Computed values

compound, space group, case, theory, Drude plasma energy ħω_p [eV]
Y12Co6Bi, Im-3, -, "r²SCAN, from the optical spectrum", 1.17
ErOsGa3, Pm-3m, -, "r²SCAN, from the optical spectrum", 3.62
Ca5Au3, I4/mcm, -, "r²SCAN+rVV10, from the optical spectrum", 3.05
Ac5GaTe4, I4/m, -, "r²SCAN+rVV10, from the optical spectrum", 3.07
Pt2Si3, P63/mmc, -, "r²SCAN, from the optical spectrum", 6.06
Ga3GeO6, Ia-3, -, "r²SCAN, from the optical spectrum", 2.11
Li5SiSb4, P4/m, -, "r²SCAN, from the optical spectrum", 7.12
Sc2AsTe, P63/mmc, -, "r²SCAN+rVV10, from the optical spectrum", 3.32
Ti2ZnN, Cmcm, -, "r²SCAN, from the optical spectrum", 3.08
Mg3Au2Hg, P4/mmm, -, "r²SCAN, from the optical spectrum", 8.63
Cs2NaCu5Se6, P-4m2, -, "r²SCAN, from the optical spectrum", 2.13
211 MAX phase Ti2AlC, -, "wavelength: 555, thickness: 200", "PBEsol, from the optical spectrum", 3.82